Calculated properties

formula	symmetry	theory	remark	enthalpy of mixing ΔH_mix from the R-3m end members CuAlO2 and CuLaO2 [meV atom⁻¹]
Cu3LaAl2O6	C2/m, #12	SCAN	doubtful: it includes the strain energy of another functional's geometry	148.8